Simulation summary

Task: estimate the DFT (r2SCAN) result for tetragonal RhPt$_4$Cu$_3$ (I4/mmm).
Answer: density of states at the Fermi level with spin-orbit coupling 0.60 per eV per atom and binding energy per atom relative to free atoms (SOC included) 4.81 eV atom⁻¹

Task: estimate the DFT (r2SCAN) result for trigonal NiPt$_3$Ag$_2$ (P-3m1).
Answer: density of states at the Fermi level with spin-orbit coupling 0.62 per eV per atom

Task: estimate the DFT (r2SCAN) result for Sr2Au2Ga3 (C2/m).
Answer: density of states at the Fermi level with spin-orbit coupling 0.32 per eV per atom

Q: What does r²SCAN+U+rVV10 give for monoclinic Tl$_3$Co$_2$Cl$_8$ (C2/m)?
A: The density of states at the Fermi level with spin-orbit coupling is 0.37 per eV per atom.

Task: estimate the DFT (r2SCAN) result for WPt (Amm2).
Answer: density of states at the Fermi level with spin-orbit coupling 0.56 per eV per atom and binding energy per atom relative to free atoms (SOC included) 6.54 eV atom⁻¹

Q: What does r²SCAN+rVV10 give for orthorhombic Y$_3$Sn$_5$Bi$_2$ (Cmmm)?
A: The density of states at the Fermi level with spin-orbit coupling is 0.43 per eV per atom.

Q: What does DFT (r2SCAN) give for orthorhombic ScTa$_4$B$_6$ (Cmmm)?
A: The density of states at the Fermi level with spin-orbit coupling is 0.17 per eV per atom and the binding energy per atom relative to free atoms (SOC included) is 7.37 eV atom⁻¹.

Task: estimate the r²SCAN+rVV10 result for tetragonal Y$_5$InTe$_4$ (I4/m).
Answer: density of states at the Fermi level with spin-orbit coupling 0.37 per eV per atom

Q: What does r²SCAN+rVV10 give for monoclinic Ba$_6$S$_5$I (C2/m)?
A: The density of states at the Fermi level with spin-orbit coupling is 0.23 per eV per atom.

Task: estimate the r²SCAN+rVV10 result for monoclinic VTeSe (C2/m).
Answer: density of states at the Fermi level with spin-orbit coupling 0.42 per eV per atom

Q: What does DFT (r2SCAN) give for rhombohedral SrCuAu$_4$Al$_2$ (R-3m)?
A: The density of states at the Fermi level with spin-orbit coupling is 0.34 per eV per atom.

Q: What does DFT (r2SCAN) give for orthorhombic VWAsP (Pmn2$_1$)?
A: The density of states at the Fermi level with spin-orbit coupling is 0.43 per eV per atom.

Q: What does DFT (r2SCAN) give for Hf2SnC (R-3m)?
A: The density of states at the Fermi level with spin-orbit coupling is 0.45 per eV per atom.

Q: What does r²SCAN+rVV10 give for monoclinic Rb$_2$PaI$_8$ (C2/m)?
A: The density of states at the Fermi level with spin-orbit coupling is 0.35 per eV per atom.

Q: What does DFT (r2SCAN) give for hexagonal Hg (quicksilver) (P6/mmm)?
A: The density of states at the Fermi level with spin-orbit coupling is 0.16 per eV per atom.

Q: What does DFT (r2SCAN) give for hexagonal Sc$_3$RhPd$_2$Sn$_3$ (P-62m)?
A: The density of states at the Fermi level with spin-orbit coupling is 0.30 per eV per atom.

Q: What does DFT (r2SCAN) give for rhombohedral LaPt$_4$CuGa$_2$ (R-3m)?
A: The density of states at the Fermi level with spin-orbit coupling is 0.35 per eV per atom.

Q: What does DFT (r2SCAN) give for Ba4AgAu3 (Pm)?
A: The density of states at the Fermi level with spin-orbit coupling is 0.61 per eV per atom.

Q: What does DFT (r2SCAN) give for monoclinic Hf$_2$Pd$_3$Au$_4$ (C2/m)?
A: The density of states at the Fermi level with spin-orbit coupling is 0.29 per eV per atom.

Q: What does DFT (r2SCAN) give for orthorhombic Sc$_4$AuSbO (Cmcm)?
A: The density of states at the Fermi level with spin-orbit coupling is 0.38 per eV per atom.

Q: What does DFT (r2SCAN) give for orthorhombic Sc$_6$Ir$_5$Cu (Cmmm)?
A: The density of states at the Fermi level with spin-orbit coupling is 0.41 per eV per atom and the binding energy per atom relative to free atoms (SOC included) is 5.97 eV atom⁻¹.

Task: estimate the DFT (r2SCAN) result for orthorhombic HfNi$_5$B$_2$ (Immm).
Answer: density of states at the Fermi level with spin-orbit coupling 0.39 per eV per atom and binding energy per atom relative to free atoms (SOC included) 5.61 eV atom⁻¹

Q: What does DFT (r2SCAN) give for NiPd4Pt (P2/m)?
A: The density of states at the Fermi level with spin-orbit coupling is 1.10 per eV per atom.

Task: estimate the DFT (r2SCAN) result for tetragonal FeRhAu$_2$ (P4mm).
Answer: density of states at the Fermi level with spin-orbit coupling 0.46 per eV per atom

Q: What does DFT (r2SCAN) give for Sc6NbTe2 (P-62m)?
A: The density of states at the Fermi level with spin-orbit coupling is 0.85 per eV per atom.

Q: What does DFT (r2SCAN) give for ZrNbW4 (F-43m)?
A: The density of states at the Fermi level with spin-orbit coupling is 0.47 per eV per atom and the binding energy per atom relative to free atoms (SOC included) is 7.08 eV atom⁻¹.

Task: estimate the r²SCAN+rVV10 result for LaBi5 (Cmmm).
Answer: density of states at the Fermi level with spin-orbit coupling 0.67 per eV per atom

Task: estimate the DFT (r2SCAN) result for CuTa2Te4 (Pm).
Answer: density of states at the Fermi level with spin-orbit coupling 0.40 per eV per atom

Q: What does DFT (r2SCAN) give for rhombohedral YRh$_4$CuSn$_2$ (R-3m)?
A: The density of states at the Fermi level with spin-orbit coupling is 0.35 per eV per atom.

Q: What does r²SCAN+rVV10 give for BaSr3Ir (Cmcm)?
A: The density of states at the Fermi level with spin-orbit coupling is 0.63 per eV per atom.

Task: estimate the DFT (r2SCAN) result for orthorhombic YScAu$_6$ (Pmm2).
Answer: density of states at the Fermi level with spin-orbit coupling 0.38 per eV per atom

Task: estimate the DFT (r2SCAN) result for orthorhombic Sc$_2$Rh$_3$Au$_3$ (Pmmm).
Answer: density of states at the Fermi level with spin-orbit coupling 0.82 per eV per atom